Calculations on silicon-boron-carbon-nitrogen glass (8 at.% Si, 9 at.% B, 78 at.% C and 5 at.% N, 3.133 g/cm3) with r2SCAN+rVV10 (remark: a learned potential made the glass; the glass is under strong stress) yield a hydrostatic pressure of 10.6 GPa.

With r2SCAN+rVV10, we obtain for amorphous C53Si47 at 2.746 g/cm³ (remark: a learned potential made the glass) a hydrostatic pressure of -9.9 GPa.

Calculations on silicon-boron-carbon glass (19 at.% Si, 38 at.% B and 43 at.% C, 2.527 g/cm3) with r2SCAN+rVV10 (remark: a learned potential made the glass) yield a hydrostatic pressure of -6.2 GPa.